Computed values

MoNiPd in Imm2, no. 44 was studied in r2SCAN, where its resistivity–mean free path product along the worst axis equals 13.4 ×10⁻¹⁶ Ω m².
NaCu4S4 in P-3m1, no. 164 was studied in PBEsol, where its V/N equals 16.4 Å3/atom.
Within PBEsol, Rb2LiAlF6 in P-3m1, no. 164 (-2% (11-20) biaxial strain) is found to have a V/N of 14.3 Å3/atom.
Within r2SCAN, La2Zn2Ge3 in Cmcm, no. 63 is found to have an electronic density of states at the Fermi level N(EF) of 0.45 per eV per atom.